First-principles data

crystal & space group & system & method & remark & result \\
\hline
B2 RhIn & - & Pb$_{In}$, substitution level 1/16 & r²SCAN & - & average DOS within approximately ±0.4 eV of the Fermi level 0.524 states/eV per atom \\
platinum & - & Pb$_{Pt}$, substitution level 1/27 & PBEsol & - & average DOS within approximately ±0.4 eV of the Fermi level 1.354 states/eV per atom \\
Ge6Si3C & I-4m2 & B substituting for C, 1 in 5 & LDA & - & average DOS within approximately ±0.4 eV of the Fermi level 0.104 states/eV per atom \\
Ca$_3$Pt$_6$PdB$_2$ & C2/m, no. 12 & - & optB88-vdW & - & average DOS within approximately ±0.4 eV of the Fermi level 0.268 states/eV per atom \\
RuCo$_2$Ni$_2$Si$_{10}$ & R3m, no. 160 & uniaxial strain ε = +1.2% along [0001] & r²SCAN & - & average DOS within approximately ±0.4 eV of the Fermi level 0.243 states/eV per atom; energy relative to the unstrained structure 1.350 meV/atom; σ$_{uniaxial}$ (tensile > 0) 2.999 GPa \\
Sc$_4$ZrCu & P4/mmm, no. 123 & Cu$_{i}$[0], 24-atom simulation cell & mTASK & - & average DOS within approximately ±0.4 eV of the Fermi level 0.923 states/eV per atom \\
LaMn$_2$Al$_2$C & P4/mmm, no. 123 & - & LDA & doubtful: the result may owe much to the strain of another method's geometry & average DOS within approximately ±0.4 eV of the Fermi level 0.646 states/eV per atom; spin polarization around the Fermi energy -14.68 %; largest on-site spin moment 0.999 μ_B \\
Ni$_3$AuSn$_2$ & P3m1, no. 156 & - & PBEsol & - & average DOS within approximately ±0.4 eV of the Fermi level 0.657 states/eV per atom \\